Simulation summary

Q: What does r²SCAN give for Sr5In4Al (space group P4/mmm)?
A: The incompressibility is 31 GPa.